DFT results

compound  symmetry  case  method  remark  result
ordered Mg₂Sn₀.₅Ge₀.₅  R3̄m  free carriers (electrons)  HSE06+SOC  -  thermoelectric power at 300 K and a carrier density of 1e+18 cm⁻³ -260 uV/K; thermoelectric power at 300 K and a carrier density of 1e+19 cm⁻³ -244 uV/K; thermoelectric power at 300 K and a carrier density of 1e+20 cm⁻³ -106 uV/K; thermoelectric power at 300 K and a carrier density of 1e+21 cm⁻³ -42 uV/K
Mo1 Sn4 Zn1  I4/mcm  -  DFT (r2SCAN)  -  logarithmic derivative of the magnetic moment with respect to volume 7.10; incompressibility K 81.9 GPa
Al3 Ga1 P2 Sb2  P4̄m2  -  hybrid DFT (HSE06)  -  calculated minimum direct band gap 1.476 eV
Mo2FeB2  P4/mbm  -  DFT (r2SCAN)  -  principal EFG component Vzz at the B site -0.26 ×10²¹ V/m²; asymmetry parameter η of the B EFG tensor 0.22; absolute value of eQV_zz/h at the boron nucleus 0.257 MHz; highest NQR transition frequency for B 0.129 MHz
H2 K1 O2 P1  C2/c  neutral point defect V_H, cell size N_atoms = 24  r2SCAN+D3(BJ)-ATM  -  net magnetic moment of the simulation cell (spin only) 1 μB
PbPa2MoO8  Cmmm  -  DFT (r2SCAN)  -  effective mass of electrons 4.20 m_e
Mn3 O4 Sr1  Cc  -  r2SCAN+U  -  shear modulus G 20 GPa; modulus of elasticity 55 GPa
TbAg3Te3  R-3  -  r2SCAN+rVV10  -  cell volume per atom 27.1 Å^3/atom
Sc₂Se₃(001) covered by GaSb(110)  -  -  r2SCAN+rVV10  -  ideal work of separation 0.30 J/m^2; minimum interfacial distance 2.58 Å; interfacial dipole energy 0.19 eV
Nb2 O12 Y5  C2/m  -  DFT (r2SCAN)  -  mean vibrational wavenumber of the Y sublattice 186 cm-1; mean vibrational wavenumber of the Nb sublattice 235 cm-1; mean vibrational wavenumber of the O sublattice 416 cm-1
C2 Mo2 V1  R3̄m  -  hybrid DFT (HSE06)  -  heat of formation -0.27 eV/atom
As1 F1 O1  Pna2₁  neutral point defect V_O, pure-element reservoirs, 24-atom supercell  HSE06+D3(BJ)  doubtful: it includes the strain energy of another functional's geometry  E_f 3.23 eV
BaTiF₆(112̄0) covered by Li(100)  -  -  r2SCAN+rVV10  this method failed a lab check: work of separation  ideal work of separation 1.07 J/m^2
C3 Sc4 V2 Zn3  C2/c  -  DFT (r2SCAN)  -  bare plasma frequency ωpl 1.74 eV; rms electron group velocity at EF 1.99 ×10⁵ m/s; ρ0 × λ 35.1 ×10⁻¹⁶ Ω m²; minimum plasma frequency 1.60 eV; maximum plasma energy ħω_p 1.84 eV; ρ × λ (best axis) 31.7 ×10⁻¹⁶ Ω m²
Ag1 F12 Os2  P1̄  -  r2SCAN+rVV10  -  average Bader volume of Ag 16.6 Å3; average Bader volume of Os 10.1 Å3; average Bader volume of F 14.1 Å3
Au4 Ca1 Sn5  Immm  -  DFT (r2SCAN)  -  worst-axis resistivity scaling figure of merit ρ0 × λ 28.0 ×10⁻¹⁶ Ω m²